| compound | space group | system | method | remark | result |
|---|---|---|---|---|---|
| tetragonal barium gold antimonide BaAu6Sb2 | P4/mmm | - | r²SCAN | - | ⟨V_Bader⟩(Ba) 28.6 Å3; ⟨V_Bader⟩(Au) 21.1 Å3; ⟨V_Bader⟩(Sb) 27.6 Å3 |
| tetragonal yttrium nitride Y3N | I4/mmm | - | r²SCAN | - | magnetic moment 0.0 μB per atom |
| hexagonal ScV2 intermetallic | P6/mmm | +3% isotropic strain within the (0001) plane | GW (G₀W₀@PBEsol) | - | calculated band-gap energy 0.0 eV |
| monoclinic Sn2SSeTe2 | C2/m | neutral selenium-on-tin antisite (next to 2 S, 2 Se and 2 Te), supercell size: 36 atoms | HSE | - | mean density of states in a window of roughly ±0.4 eV centred on E_F 0.149 states/eV per atom |
| rhombohedral Pt6AgIn8 intermetallic | R-3 | - | r²SCAN | - | V_zz(Ag) 8.27 ×10²¹ V/m²; η_Q(Ag) 0.00 |
| 1T-VTe2 | P-3m1 | -4.5% biaxial strain in the (0001) plane | r2SCAN+D3(BJ) | without LO-TO splitting | highest phonon wavenumber at q = 0 (without LO–TO splitting) 284 cm^-1 |
| orthorhombic calcium iron silicide CaFeSi | Cmme | - | r2SCAN+rVV10 | - | V_zz(Si) 0.88 ×10²¹ V/m²; η_Q(Si) 0.63 |
| tetragonal Mg2Ga5 intermetallic | I4/mmm | - | r²SCAN | - | median phonon energy weighted by contribution to the resistivity at 77 K 11 meV |